DFT results

With DFT-PBE, we obtain for Li2NaBi in Fm-3m a unit cell volume (Z = 4) of 343.2 Å³.
With DFT-r2SCAN, we obtain for TaRe2B in Cmcm a unit cell volume of 209.0 Å³ and a number of formula units Z of 4.
With DFT-PBEsol, we obtain for LiNbO3 in R-3c a unit cell volume (hexagonal axes, Z = 6) of 283.0 Å³.
Calculations on RuNiAl3 in I4mm with PET-OMat-S (machine-learned potential) yield a unit cell volume of 133.3 Å³ and a number of formula units Z of 2.